Computed values

Compound	Space group	Method	Result
TiCoSb	P-62m	r²SCAN	unit cell volume 144.8 Å³; number of atoms in the cell 9
NaBeP	P-6m2	r²SCAN	cell volume (Z = 1) 51.82 Å³
LiCH3O3	Pna21	MACE-MPA-0+D3(BJ) (machine-learned potential)	conventional cell volume (32 atoms) 318.6 Å³; volume per atom 9.957 Å³
Zr2N2Te	P63/mmc	GGA-PBEsol	unit cell volume 162.1 Å³; number of formula units Z 2
NbN	Fm-3m	GGA-PBE	cell volume V (Z = 4) 86.32 Å³
PbCdSn2S4	C2/m	LDA	volume of the unit cell (16 atoms) 363.1 Å³
BaCdSb2	P4/nmm	HSE06	cell volume V 258.6 Å³; number of atoms in the cell 8
Rb2NbCl6	Fm-3m	LDA	volume of the unit cell (Z = 4) 893.1 Å³; volume per atom 24.81 Å³